Calculated properties

- brannerite-type MnV2O6 (space group C2/m): DFT (r2SCAN) volume of the unit cell (18 atoms) 200.7 Å³
- CdHgZn₄Te₆ (space group P3m1): hybrid DFT (HSE06) volume of the unit cell 373.2 Å³, number of formula units Z 1
- Nb3Sb4Te3 (space group Im-3m): r²SCAN+rVV10 volume of the unit cell 957.2 Å³, number of atoms in the cell 40
- CaBiSe2F (space group P4/nmm): r²SCAN+D3(BJ) volume of the unit cell 235.0 Å³, number of formula units Z 2